First-principles data

## Mg3Sb2 [P-3m1]
r2SCAN results
unit cell volume (5 atoms): 130.8 Å³

## GeSi2C3 [#186]
PET-OMat-S (machine-learned potential) results
volume of the conventional unit cell: 132.5 Å³
number of formula units Z: 2
volume per atom: 11.04 Å³

## dinickel boride [#12]
r2SCAN results
unit-cell volume: 104.9 Å³
number of formula units Z: 4

## lithium oxide [#224]
r2SCAN results
unit-cell volume: 70.81 Å³
number of formula units Z: 2
volume per atom: 11.80 Å³

## NbMg3O5 [#150]
r2SCAN results
unit cell volume (54 atoms): 565.4 Å³

## ZrCo2Si2 [#139]
PBEsol results
volume of the unit cell (Z = 2): 131.5 Å³

## RbK2TlCl4 [P2/m]
r2SCAN+rVV10 results
unit cell volume (Z = 1): 255.1 Å³
volume per atom: 31.89 Å³

## NaCaIrH6 [F-43m]
r2SCAN+SOC results
conventional cell volume: 370.4 Å³
number of atoms in the cell: 36

## ZnHg2SSe2 [#44]
r2SCAN results
unit cell volume: 309.7 Å³
number of formula units Z: 2

## SnBiCl5 [#176]
r2SCAN+rVV10 results
unit-cell volume (14 atoms): 373.1 Å³

## LaMgAg [P-62m]
PBE results
unit cell volume: 238.6 Å³
number of formula units Z: 3
volume per atom: 26.51 Å³

## Th3P4-type La3S4
revTPSS results
cell volume V: 660.0 Å³
number of formula units Z: 4